CoRh3 (P-6m2) by DFT-r2SCAN -> cell volume V (Z = 1) 52.80 Å³
Sr3SeTe2 (P-3m1) by DFT-PBEsol -> conventional cell volume 203.8 Å³, number of atoms in the cell 6, volume per atom 33.96 Å³
AuCs2F4 (I4/mmm) by DFT-PBEsol -> cell volume V (Z = 2) 302.7 Å³
Sn4Rh (Ccce) by DFT-PBEsol -> unit cell volume 454.5 Å³, number of formula units Z 4
B3 TiC by WC -> cell volume V 103.1 Å³, number of atoms in the cell 8
Y2MnNi4P3 (P-4m2) by DFT-PBEsol -> unit cell volume 138.9 Å³, number of formula units Z 1, volume per atom 13.89 Å³
Al7Mn2 (C2/m) by DFT-r2SCAN -> unit cell volume 257.3 Å³, number of formula units Z 2
hexagonal WO3 (P6/mmm) by DFT (LDA) -> cell volume (12 atoms) 176.5 Å³
Ga2InSb3 (P63mc) by PBE+D3(BJ) -> volume of the conventional unit cell 375.6 Å³, number of formula units Z 2
La4BrCl5 (Cm) by HSEsol -> volume of the conventional unit cell (20 atoms) 622.0 Å³
ZnMnCrTe3 (Imm2) by r2SCAN+rVV10 -> conventional cell volume (Z = 2) 354.5 Å³
VAg3O4 (Imm2) by DFT (LDA) -> unit cell volume (16 atoms) 213.9 Å³, volume per atom 13.37 Å³
InNi3Mg4 (P4/mmm) by DFT-r2SCAN -> volume of the conventional unit cell (Z = 1) 124.8 Å³, volume per atom 15.60 Å³
WNiO4 (P2/c) by revPBE -> conventional cell volume (12 atoms) 133.8 Å³
SrLi2GeS2Se2 (C2) by rev-vdW-DF2 -> unit cell volume (16 atoms) 360.3 Å³, volume per atom 22.52 Å³
WMn2O7 (C2/c) by r2SCAN+U+rVV10 -> unit cell volume (Z = 8) 812.0 Å³
AuY4AsSe2 (Imma) by DFT-PBEsol -> volume of the conventional unit cell (Z = 4) 765.6 Å³, volume per atom 23.93 Å³
Ga2Sr3As4 (C2/c) by r2SCAN+rVV10 -> unit cell volume (Z = 4) 960.1 Å³
Sn2CaSr (Pmc21) by DFT-r2SCAN -> conventional cell volume (8 atoms) 261.7 Å³, volume per atom 32.71 Å³
Cs2CuBiCl6 (P4/mmm) by DFT-PBEsol -> volume of the unit cell 289.6 Å³, number of atoms in the cell 10
PtNiY (Imma) by DFT-r2SCAN -> unit cell volume 202.2 Å³, number of formula units Z 4, volume per atom 16.85 Å³
MoYN3 (Pnma) by DFT-r2SCAN -> conventional cell volume (20 atoms) 294.0 Å³
Zn3Hf (Fm-3m) by DFT-r2SCAN -> cell volume (16 atoms) 251.3 Å³, volume per atom 15.71 Å³
Mn3Ga4 (C2/m) by DFT-r2SCAN -> volume of the conventional unit cell 217.4 Å³, number of atoms in the cell 14